Computed values

Task: estimate the r2SCAN meta-GGA result for trigonal ScAlTeO₆ (P312).
Answer: volume of the conventional unit cell (9 atoms) 97.38 Å³ and volume per atom 10.82 Å³

Q: What does HSE06 hybrid DFT give for tetragonal Tl₃Cd₂Cl₇ (I4/mmm)?
A: The unit cell volume is 718.9 Å³, the number of formula units Z is 2 and the volume per atom is 29.96 Å³.

Q: What does r2SCAN meta-GGA give for tetragonal Mn₂AlSi (I4/mmm)?
A: The conventional cell volume (Z = 2) is 103.0 Å³.

Q: What does DFT (PBEsol) give for MgGa2SSe3 (P1)?
A: The conventional cell volume is 170.1 Å³ and the number of atoms in the cell is 7.